Computed values

Within r2SCAN with the RPA's correction, a neutral N monovacancy in WC-type NbN is found to have a nitrogen vacancy energy E<sub>vac</sub> with the random-phase approximation (RPA) correction of 4.50 eV.